compound, symmetry, method, unit cell volume [Å³], number of atoms in the cell
Mn2Fe5OF2, P2/m, DFT-r2SCAN, 263.2, 20